Computed values

HSE06 gives free holes in gallium selenide (Ga7Se10) (space group R32) (remark: The holes are so heavy that they may hop rather than move in bands, which the calculation assumes) a Seebeck coefficient (1e+18 cm⁻³ doping, 300 K) of 676 μV/K, a Seebeck coefficient (1e+19 cm⁻³ doping, 300 K) of 477 μV/K, a Seebeck coefficient (1e+20 cm⁻³ doping, 300 K) of 277 μV/K and a Seebeck coefficient (1e+21 cm⁻³ doping, 300 K) of 54 μV/K.
r2SCAN+SOC predicts that free holes in IrPTe (space group Pbca) (remark: The undoped crystal's own electrons and holes change the coefficient by 10 μV/K or more up to 10¹⁸ per cm³ at 900 K, and the second set's often at heavier doping and lower temperature too. Those values hang on the gap, and on giving electrons and holes the same relaxation time. r2SCAN usually makes a gap too narrow. HSE06 gives these bands a gap of 1.54 eV) has a Seebeck coefficient (1e+18 cm⁻³ doping, 300 K) of 552 μV/K, a Seebeck coefficient (1e+19 cm⁻³ doping, 300 K) of 356 μV/K, a Seebeck coefficient (1e+20 cm⁻³ doping, 300 K) of 176 μV/K and a Seebeck coefficient (1e+21 cm⁻³ doping, 300 K) of 50 μV/K.
HSE06+SOC gives free holes in Cd2TeSe (space group R3m) a Seebeck coefficient (1e+18 cm⁻³ doping, 300 K) of 382 μV/K, a Seebeck coefficient (1e+19 cm⁻³ doping, 300 K) of 199 μV/K, a Seebeck coefficient (1e+20 cm⁻³ doping, 300 K) of 77 μV/K and a Seebeck coefficient (1e+21 cm⁻³ doping, 300 K) of 25 μV/K.
r2SCAN+SOC gives holes in HfRhBi (space group F-43m) (remark: The undoped crystal's own electrons and holes change the coefficient by 10 μV/K or more up to 10¹⁸ per cm³ at 600 K and up to 10¹⁹ at 900 K, and the second set's often at heavier doping and lower temperature too. Those values hang on the gap, and on giving electrons and holes the same relaxation time. HSE06 gives these bands a gap of 0.76 eV) a Seebeck coefficient (1e+18 cm⁻³ doping, 300 K) of 511 μV/K, a Seebeck coefficient (1e+19 cm⁻³ doping, 300 K) of 316 μV/K, a Seebeck coefficient (1e+20 cm⁻³ doping, 300 K) of 143 μV/K and a Seebeck coefficient (1e+21 cm⁻³ doping, 300 K) of 45 μV/K.
HSE06+SOC gives free holes in SrGeF6 (space group Fm-3m) (remark: The holes are so heavy that they may hop rather than move in bands, which the calculation assumes) a Seebeck coefficient (1e+18 cm⁻³ doping, 300 K) of 854 μV/K, a Seebeck coefficient (1e+19 cm⁻³ doping, 300 K) of 655 μV/K, a Seebeck coefficient (1e+20 cm⁻³ doping, 300 K) of 457 μV/K and a Seebeck coefficient (1e+21 cm⁻³ doping, 300 K) of 258 μV/K.
HSE06+SOC predicts that electrons in La2AgGaS5 (space group Cmc21) has a Seebeck coefficient (1e+18 cm⁻³ doping, 300 K) of -563 μV/K, a Seebeck coefficient (1e+19 cm⁻³ doping, 300 K) of -364 μV/K, a Seebeck coefficient (1e+20 cm⁻³ doping, 300 K) of -163 μV/K and a Seebeck coefficient (1e+21 cm⁻³ doping, 300 K) of -29 μV/K.
r2SCAN+SOC predicts that electron transport in calcium magnesium bismuth antimonide (Ca2MgBiSb) (space group Cmc2_1) (remark: The undoped crystal's own electrons and holes change the coefficient by 10 μV/K or more up to 10¹⁹ per cm³ at 600 K and up to 10¹⁹ at 900 K, and the second set's often at heavier doping and lower temperature too. Those values hang on the gap, and on giving electrons and holes the same relaxation time. r2SCAN usually makes a gap too narrow. HSE06 gives these bands a gap of 0.35 eV) has a Seebeck coefficient (1e+18 cm⁻³ doping, 300 K) of -389 μV/K, a Seebeck coefficient (1e+19 cm⁻³ doping, 300 K) of -203 μV/K and a Seebeck coefficient (1e+20 cm⁻³ doping, 300 K) of -63 μV/K.
HSE06+SOC predicts that free holes in bismuth oxide (Bi2O3) (space group P2_1/c) has a Seebeck coefficient (1e+18 cm⁻³ doping, 300 K) of 618 μV/K, a Seebeck coefficient (1e+19 cm⁻³ doping, 300 K) of 420 μV/K, a Seebeck coefficient (1e+20 cm⁻³ doping, 300 K) of 228 μV/K and a Seebeck coefficient (1e+21 cm⁻³ doping, 300 K) of 62 μV/K.
HSE06+SOC gives electron transport in La4N2Se3 (space group C2/c) a Seebeck coefficient (1e+18 cm⁻³ doping, 300 K) of -561 μV/K, a Seebeck coefficient (1e+19 cm⁻³ doping, 300 K) of -363 μV/K, a Seebeck coefficient (1e+20 cm⁻³ doping, 300 K) of -169 μV/K and a Seebeck coefficient (1e+21 cm⁻³ doping, 300 K) of -28 μV/K.
HSE06+SOC gives electron transport in LaCa3P2N (space group Immm) a Seebeck coefficient (1e+18 cm⁻³ doping, 300 K) of -394 μV/K, a Seebeck coefficient (1e+19 cm⁻³ doping, 300 K) of -204 μV/K and a Seebeck coefficient (1e+20 cm⁻³ doping, 300 K) of -63 μV/K.
r2SCAN+SOC gives electron transport in potassium palladium carbide (K2PdC2) (space group P-3m1) a Seebeck coefficient (1e+18 cm⁻³ doping, 300 K) of -495 μV/K, a Seebeck coefficient (1e+19 cm⁻³ doping, 300 K) of -300 μV/K, a Seebeck coefficient (1e+20 cm⁻³ doping, 300 K) of -126 μV/K and a Seebeck coefficient (1e+21 cm⁻³ doping, 300 K) of -34 μV/K.
HSE06+SOC gives electron transport in bismuth indium oxide (BiInO3) (space group Pna2_1) a Seebeck coefficient (1e+18 cm⁻³ doping, 300 K) of -647 μV/K, a Seebeck coefficient (1e+19 cm⁻³ doping, 300 K) of -450 μV/K, a Seebeck coefficient (1e+20 cm⁻³ doping, 300 K) of -259 μV/K and a Seebeck coefficient (1e+21 cm⁻³ doping, 300 K) of -98 μV/K.